rhombohedral Al4C3 (R-3m), +2.4% uniaxial strain along [0001], other dimensions held; HSE06; computed Eg^dir: 2.934 eV
Ga3BAs4 (P-43m); PET-OMAD-S (machine-learned potential); atomic volume: 20 Å³/atom
cubic CsK2Sb; DD-RSH-CAM with spin-orbit coupling; computed bandgap: 1.9 eV [lab value: band gap 1.0 eV (cubic, AlCu2Mn type, p-type)]
hexagonal TiAuIn (P63/mmc, #194); r2SCAN; E_form: -0.3 eV atom⁻¹
rhombohedral ordered In0.5Al0.5ScO3 (R3, #146); PBE (remark: doubtful: it includes the strain energy of another functional's geometry); E_form: -2.8 eV atom⁻¹
monoclinic LaTaO4; an optimally tuned hybrid (PBE-based); tuned short-range exact-exchange admixture: 23.9 %; spread of the Wannier function used for tuning: 1.17 Å²
TaH2 (P63mc); phonons alone in PBEsol, at 300 K; electron mean free path λ (300 K): 9.2 nm
tetragonal SrPbMo2O8 (I-4, #82); LDA; me*: 1.68 m_e
tetragonal Li2LaPd2 (I4/mmm, #139); PBEsol; thermal pressure coefficient at room temperature (PBEsol): 2.65 MPa/K
orthorhombic CuCrO4 (Cmcm, #63); r2SCAN; density: 4.28 g/cm3; cohesive energy (E_coh): 4.56 eV atom⁻¹
tetragonal Co3Pt4Cu (P4/mmm, #123); r2SCAN; density: 15.85 g/cm3; signed distance to the hull of all other phases (positive above): 1 meV/atom; cohesive energy (E_coh): 5.25 eV atom⁻¹; electronic density of states at the Fermi level N(EF): 0.65 per eV per atom
orthorhombic Na2EuO3 (Cmmm, #65); r2SCAN; atomic volume: 15 Å³/atom
orthorhombic Cs2CuMnBr6 (Cmc21, #36); r2SCAN+U+rVV10; net magnetization: 0.4 Bohr magnetons per atom
monoclinic Cs2FeO(AsO4) (C2/m, #12); r2SCAN+U; net magnetization: 0.0 Bohr magnetons per atom
trigonal CsAg3S2 (P-3m1, #164); HSEsol; computed direct gap Eg^dir: 3.15 eV; density: 4.64 g/cm3
zinc-blende GaAs (F-43m); PBE0; computed bandgap: 1.9 eV [lab value: band gap 1.42 eV (cubic, direct)]
LiEuAs (P-6m2); r2SCAN+rVV10; E_form: -1.2 eV atom⁻¹
monoclinic In5GaSe4S2 (Cm, #8), two-dimensional crystal, 2 layers; r2SCAN+D3(BJ); cleaving energy: 0.3 J m-2
cubic ordered Mg0.75Zn0.25Se (P-43m, #215); r2SCANh; atomic volume: 25 Å³/atom
orthorhombic TbTl9 (Cmmm, #65); r2SCAN (remark: 4f moments left out); net magnetization: 0.0 Bohr magnetons per atom
cubic Li2TlIn (Fm-3m, #225); linear response in PBEsol; λ: 0.69
rhombohedral K4NaAs2 (R-3m, #166); r2SCAN+rVV10; density: 2.42 g/cm3; signed distance to the hull of all other phases (positive above): 16 meV/atom; cohesive energy (E_coh): 2.07 eV atom⁻¹
tetragonal ThSiTe (I4/mmm, #139); r2SCAN+rVV10; density: 8.08 g/cm3; signed distance to the hull of all other phases (positive above): 30 meV/atom; cohesive energy (E_coh): 5.58 eV atom⁻¹; electronic density of states at the Fermi level N(EF): 0.20 per eV per atom [lab value: ThSiTe (tetragonal): density 8.07 g/cm³ (powder, calculated from X-ray cell)]
cubic BAs, +2.4% biaxial strain in the (001) plane; r2SCAN; me*: 0.30 m_e